DFT results

compound & space group & method & result \\
\hline
SrLaN4 & C2 & DFT (r2SCAN) & field gradient Vzz (Sr) 3.89 ×10²¹ V/m²; field gradient's asymmetry (Sr) 0.39; quadrupole coupling size (Sr) 28.7 MHz; highest NQR line (Sr) 4.72 MHz; field gradient Vzz (La) 9.02 ×10²¹ V/m²; field gradient's asymmetry (La) 0.44 \\
HfTa₂Se₆ & C2/m & r2SCAN+rVV10 & bulk modulus 41 GPa \\